Within HSE06, RbNp₂Br₇ in Cmmm is found to have a theoretical minimum direct energy gap of 3.42 eV. Within Boltzmann transport at a constant relaxation time (r2SCAN's bands fitted to HSE06's, with spin-orbit coupling), ordered Hg₀.₅Cd₀.₅Te in R3m (temperature: 300, bands: hse06, doping: 20) is found to have a peak thermoelectric power factor (PF) for holes at 300 K with a constant relaxation time of 10 fs of 4.9 μW/(cm K²), a maximum p-type power factor along the best axis at 300 K (τ = 10 fs) of 5.0 μW/(cm K²) and a thermoelectric power factor (PF) anisotropy ratio, best/worst axis, with hole doping optimised for the best axis (T = 300 K) of 1.1.